Simulation summary

Calculations on V3Te2Se [R-3m] with r2SCAN+rVV10 yield a cell volume (hexagonal axes, 18 atoms) of 380.7 Å³.

Calculations on Mg4B6O13 [I-43m] with r2SCAN meta-GGA yield a cell volume (46 atoms) of 418.6 Å³ and a volume per atom of 9.100 Å³.

With r2SCAN meta-GGA, we obtain for W2Ta3N5 [P-6m2] a cell volume of 105.4 Å³ and a number of atoms in the cell of 10.

Calculations on Zr2WRu3Si3 [Amm2] with DFT (PBEsol) yield a cell volume (18 atoms) of 268.6 Å³.

Calculations on Ti3Ca4O10 [I4/mmm] with r2SCAN meta-GGA yield a cell volume of 401.9 Å³ and a number of atoms in the cell of 34.

Calculations on NaKPH [P3m1] with DFT (PBEsol) yield a cell volume (4 atoms) of 89.26 Å³.

With r2SCAN+rVV10, we obtain for Sr4BiNTe [Cmcm] a cell volume (Z = 4) of 880.0 Å³.

With r2SCAN meta-GGA, we obtain for Au2Rh2Pb4CN [I4/mmm] a cell volume (20 atoms) of 417.9 Å³ and a volume per atom of 20.90 Å³.

Calculations on Ti3Sc5N8 [R-3m] with r2SCAN meta-GGA yield a cell volume (hexagonal axes) of 505.9 Å³ and a number of atoms in the cell of 48.

With DFT (PBEsol), we obtain for CaCu5-type LaNi5 [P6/mmm] a cell volume (6 atoms) of 82.26 Å³.

With r2SCAN meta-GGA, we obtain for AgSr5O6 [C2/m] a cell volume (24 atoms) of 396.6 Å³.

Calculations on HfMn3 [P3m1] with r2SCAN meta-GGA yield a cell volume of 186.7 Å³ and a number of atoms in the cell of 12.